Simulation summary

At the r²SCAN level, TaOsIr [Ama2] shows a magnetic moment of 0.00 μB/atom. According to r²SCAN+rVV10, Sr2Cu(HSeO3)2(SeO3)2 [P-1] has a magnetic moment of 0.00 μB/atom. According to r²SCAN, LiRuF4 [P21/c] has a magnetic moment of 0.17 μB/atom. According to r²SCAN, Ag6RhF8 [R-3m] has a magnetic moment of 0.00 μB/atom. At the r²SCAN level, Ba6Rh2Te [P-31m] shows a magnetic moment of 0.07 μB/atom. At the r²SCAN level, Pt3CuIn2 [P6/mmm] shows a magnetic moment of 0.00 μB/atom. At the LDA+U level, SrCoF6 [R-3m] shows a magnetic moment of 0.63 μB/atom. At the r²SCAN+U level, RbIn2PuBr6 [R3] shows a magnetic moment of 0.50 μB/atom. At the HSE level, matlockite-type TbOCl shows a magnetic moment of 2.00 μB/atom. According to r²SCAN+U, NpMoO4(OH)2 [P-1] has a magnetic moment of 0.30 μB/atom. At the r²SCAN+U level, BiCuO2 [C2/c] shows a magnetic moment of 0.00 μB/atom. At the r²SCAN+rVV10 level, RaTe3 [P42/ncm] shows a magnetic moment of 0.00 μB/atom.